Task: estimate the PBEsol result for SRO in #194 (remark: other calculations of this phase find no net moment).
Answer: total magnetic moment 0.63 μB/formula unit

Q: What does LDA give for CrIr3 in P63/mmc?
A: The magnetic moment is 0.00 μB/formula unit.

Q: What does r²SCAN give for Sn5Si in #166?
A: The magnetic moment per formula unit is 0.00 μB.

Task: estimate the PBEsol result for KTiF5 in I212121.
Answer: net magnetic moment 0.00 μB per formula unit

Task: estimate the r²SCAN result for Ba5Ru2O10 in P63/mmc.
Answer: magnetic moment 0.00 μB per formula unit

Task: estimate the r²SCAN result for Gd2N2H in Cm.
Answer: net moment 0.00 μB/formula unit

Q: What does r²SCAN give for CaMo6S8 in #2?
A: The total magnetic moment is 0.00 μB/formula unit.

Task: estimate the r²SCAN result for Tl2Fe2O7 in #227.
Answer: magnetic moment 0.00 μB per formula unit